DFT results

According to WC, LiAlGe (P4/nmm) has a unit cell volume of 109.4 Å³, a number of formula units Z of 2 and a volume per atom of 18.23 Å³.
At the B1WC level, BaMgAu2V2O8 (P-3) shows a unit cell volume of 187.2 Å³, a number of atoms in the cell of 14 and a volume per atom of 13.37 Å³.
At the r2SCAN level, AgAlS2 (P-4m2) shows a volume of the conventional unit cell (4 atoms) of 84.76 Å³ and a volume per atom of 21.19 Å³.
At the MACE-MPA-0 (machine-learned potential) level, InGa3Al4N2P6 (Cm) shows a unit cell volume of 612.6 Å³, a number of formula units Z of 2 and a volume per atom of 19.15 Å³.